Q: What does r²SCAN give for V4Al5 (C2/m) (remark: metallic, and in good metals electrons carry most of the heat)?
A: The Pugh's ratio B/G is 1.38, the compressional wave velocity is 7.39 km s⁻¹, the speed of sound (transverse waves) is 4.48 km s⁻¹, the average sound velocity is 4.96 km s⁻¹, the Debye characteristic temperature is 602 K and the amorphous limit of the lattice thermal conductivity is 1.5 W/mK.

Task: estimate the r²SCAN result for BaPd2Sb2 (P4/nmm).
Answer: real part of the dielectric function at 633 nm -5.5 and imaginary permittivity ε″ at 633 nm 8.3

Task: estimate the PET-OMAD-S (machine-learned potential) result for ZrNbAs (I4/mmm) (-1.6% isotropic strain within the (001) plane).
Answer: lowest optical phonon frequency at Γ (imaginary shown as negative) 102.9 1/cm

Task: estimate the r2SCAN+D3(BJ) result for a free-standing 2D crystal of ZrTiS2Se2 (P2/m) (thickness 1 layer).
Answer: energy of cleavage 0.4 J/m2

Task: estimate the PBEsol result for InGa5Bi6 (P3m1) (at 2 GPa).
Answer: volume per atom 31 Å^3/atom

Q: What does r2SCAN with HSE06 band edges give for substitutional aluminum on the magnesium site (Al_{Mg}) in Na6MgS4 (P63mc) (optimal growth conditions for forming the defect)?
A: The energy of defect formation with the Fermi level at the gap centre is -0.77 eV.

Q: What does r2SCAN+U+rVV10 give for InCrSnF6 (P3m1)?
A: The conduction-band effective mass parallel to the ab plane is 1.7 m_e and the electron effective mass along c is 1.7 m_e.

Q: What does r2SCAN with HSE06 band edges give for substitutional zirconium on the yttrium site (Zr_{Y}) in CaFe2O4-type strontium yttrium oxide (4c lattice site at (0.08, 0.25, 0.89) in reduced coordinates) (remark: further charges may be stable)?
A: The trap level E_t − E_v (+1/0) is 4.78 eV and the trap depth E_c − E_t (+1/0) is 0.53 eV.

Task: estimate the r²SCAN result for W4CoSi2 (Cmmm).
Answer: E_f -0.1 eV per atom

Q: What does PBEsol give for WCu2Zn (P4/mmm)?
A: The mass density is 12.14 g/cm3, the mean nearest-neighbour (NN) spacing is 2.573 Å, the a is 2.686 Å, the c is 7.135 Å and the average of the 12 shortest interatomic distances from the Cu site is 2.633 Å.

Q: What does r²SCAN give for the (010) surface of Mg5Ga2 (Ibam) (ending in half a plane of Mg over Mg and Ga)?
A: The work function Φ is 3.7 eV.

Task: estimate the SCAN result for MgZr3 (Pmmn).
Answer: density of states within about 0.2 eV of the Fermi energy 0.915 states/eV per atom